Simulation summary

Cd4SnSe5 in I4/mmm, tetragonal by HSE06 hybrid DFT -> volume of the conventional unit cell 475.4 Å³, number of atoms in the cell 20
W2MnRu in Fm-3m, cubic by GGA-PBEsol -> volume of the unit cell 224.7 Å³, number of atoms in the cell 16
Na2BaPb2Te4 in C2/m by GGA-PBEsol -> volume of the conventional unit cell (18 atoms) 639.1 Å³, volume per atom 35.50 Å³
Li2SrMg2Pt in P-3m1, trigonal by GGA-PBEsol -> cell volume (18 atoms) 421.0 Å³
TiNb4In in Amm2, orthorhombic by r2SCAN meta-GGA -> cell volume 219.8 Å³, number of formula units Z 2
tetragonal BiOI in P4/nmm by PBE+D3(BJ) -> conventional cell volume 146.0 Å³, number of atoms in the cell 6
SrMgGaGe2 in I-4m2, tetragonal by r2SCAN meta-GGA -> unit-cell volume 223.9 Å³, number of formula units Z 2, volume per atom 22.39 Å³
CaMo2O4 in Fd-3m, cubic by r2SCAN+U -> conventional cell volume (56 atoms) 764.4 Å³, volume per atom 13.65 Å³
GdAu2Si2 in I4/mmm, tetragonal by PET-OMat-S (machine-learned potential) -> conventional cell volume (10 atoms) 189.8 Å³
Ga2Al2AsSb3 in P3m1 by PET-OMat-S (machine-learned potential) -> unit cell volume 229.3 Å³, number of atoms in the cell 8, volume per atom 28.66 Å³
CsKTeF6 in P312 by SevenNet-l3i5 (machine-learned potential) -> cell volume V (Z = 1) 219.4 Å³, volume per atom 24.38 Å³
Na2LiRhCl6 in R3, rhombohedral by PET-OMat-S+D3(BJ) (machine-learned potential) -> cell volume V (hexagonal axes) 678.5 Å³, number of atoms in the cell 30
Ta3In in Pm-3n, cubic by r2SCAN meta-GGA -> unit-cell volume (8 atoms) 148.8 Å³, volume per atom 18.60 Å³
CsTi3Bi5 in P6/mmm by MS2 -> volume of the unit cell 276.2 Å³, number of formula units Z 1, volume per atom 30.69 Å³
Ti2VCN2 in Immm by GGA-PBEsol -> unit cell volume 109.9 Å³, number of atoms in the cell 12
KNaCa2Br6 in R3, rhombohedral by PBEsol+D3 -> unit-cell volume (hexagonal axes) 934.2 Å³, number of atoms in the cell 30
CaNbIr2Al in F222, orthorhombic by GGA-PBEsol -> unit cell volume (20 atoms) 378.9 Å³
Cu2NiTeO5 in C2/m, monoclinic by r2SCAN+U -> cell volume V (36 atoms) 459.4 Å³, volume per atom 12.76 Å³
MgWAg2 in Pmma, orthorhombic by r2SCAN meta-GGA -> cell volume 821.8 Å³, number of atoms in the cell 48
Ca5Mg in P4/mmm, tetragonal by OFR2 -> cell volume V 226.4 Å³, number of atoms in the cell 6
Ru2CuAl6 in C2/m, monoclinic by r2SCAN meta-GGA -> conventional cell volume 248.1 Å³, number of formula units Z 2
CuInSbTe4 in Imma, orthorhombic by r2SCAN+D4 -> conventional cell volume (28 atoms) 847.0 Å³
Y4AsPS3 in P-6m2, hexagonal by DFT-LDA -> volume of the unit cell 211.8 Å³, number of atoms in the cell 9
PtAuAgZn in P4mm by rSCAN -> volume of the conventional unit cell 63.51 Å³, number of atoms in the cell 4
Ta5C2Ge2Sn in R3m, rhombohedral by r2SCAN+SOC -> volume of the conventional unit cell (hexagonal axes, 30 atoms) 536.5 Å³
HfTi3 in Imm2, orthorhombic by PET-MAD-S 1.6 (machine-learned potential) -> unit cell volume 150.6 Å³, number of formula units Z 2
HfCoCu in Cmcm, orthorhombic by r2SCAN meta-GGA -> conventional cell volume (Z = 4) 169.7 Å³
AgCrZrS4 in P2/m, monoclinic by GGA-PBE -> unit cell volume 144.7 Å³, number of formula units Z 1
La5Sb3 in P63/mcm, hexagonal by r2SCAN meta-GGA -> conventional cell volume 530.7 Å³, number of formula units Z 2
Hg2PCl in R3m, rhombohedral by DFT-LDA -> unit cell volume (hexagonal axes) 316.1 Å³, number of formula units Z 3, volume per atom 26.34 Å³
Li2Mg2SbAs in P4mm by DFT-LDA -> unit-cell volume 125.9 Å³, number of atoms in the cell 6
Ba3AlO in Pm-3m by r2SCAN meta-GGA -> volume of the conventional unit cell (Z = 1) 163.7 Å³